With rev-vdW-DF2, we obtain for W<sub>2</sub>Re<sub>3</sub>S<sub>6</sub>Se<sub>4</sub> (space group Cm, monoclinic) a volume of the unit cell (Z = 2) of 566.8 Å³ and a volume per atom of 18.89 Å³.

With r2SCAN, we obtain for TiSi<sub>2</sub>O<sub>6</sub> (space group C2, monoclinic) a volume of the unit cell (18 atoms) of 257.9 Å³.

Calculations on Au<sub>2</sub>In (space group Cmcm, orthorhombic) with HSE12 yield a volume of the unit cell (Z = 4) of 234.1 Å³.

Calculations on Ni<sub>4</sub>InSn<sub>2</sub>Sb (space group I4/mmm, tetragonal) with r²SCAN+rVV10 yield a volume of the unit cell of 279.7 Å³, a number of formula units Z of 2 and a volume per atom of 17.48 Å³.

With vdW-DF2, we obtain for W<sub>3</sub>Se<sub>4</sub>Te<sub>2</sub> (space group P-3m1, trigonal) a volume of the unit cell (9 atoms) of 231.2 Å³.

Calculations on Th2Al2C3 (space group Pnnm) with r²SCAN+SOC yield a volume of the unit cell (14 atoms) of 220.6 Å³ and a volume per atom of 15.76 Å³.

With MACE-MPA-0 (machine-learned potential), we obtain for Li2BaSnSTeSe2 (space group Cm) a volume of the unit cell (16 atoms) of 459.1 Å³.

Calculations on CsRhSe<sub>2</sub> (space group R-3m, rhombohedral) with vdW-DF3-opt2 yield a volume of the unit cell (hexagonal axes, Z = 3) of 301.8 Å³ and a volume per atom of 25.15 Å³.

With LDA, we obtain for AuZr2 (space group I4/mmm) a volume of the unit cell (6 atoms) of 119.8 Å³.

Calculations on Ag4Ge (space group P4/nbm) with r2SCAN (remark: doubtful: two programs disagree under PBEsol) yield a volume of the unit cell of 181.9 Å³ and a number of atoms in the cell of 10.

With r2SCAN, we obtain for Ca<sub>3</sub>FeCu<sub>2</sub>O<sub>6</sub> (space group C2/m, monoclinic) a volume of the unit cell of 282.4 Å³, a number of atoms in the cell of 24 and a volume per atom of 11.77 Å³.

Calculations on Y<sub>3</sub>MoN<sub>5</sub> (space group Pnma, orthorhombic) with HSE06 yield a volume of the unit cell of 543.6 Å³ and a number of atoms in the cell of 36.

Calculations on C<sub>6</sub>F<sub>4</sub>Br<sub>2</sub> (space group P2<sub>1</sub>/c, monoclinic) with r²SCAN+D3(BJ) yield a volume of the unit cell (24 atoms) of 382.9 Å³.

With r²SCAN+rVV10, we obtain for CaBiO<sub>2</sub>I (space group Cmmm, orthorhombic) a volume of the unit cell (20 atoms) of 424.2 Å³.

Calculations on BiAlO3 (space group R3m) with PBEsol yield a volume of the unit cell (hexagonal axes, 15 atoms) of 165.8 Å³ and a volume per atom of 11.05 Å³.

Calculations on Sc<sub>27</sub>GeN<sub>24</sub> (space group P3m1, trigonal) with r2SCAN yield a volume of the unit cell (Z = 1) of 634.9 Å³ and a volume per atom of 12.21 Å³.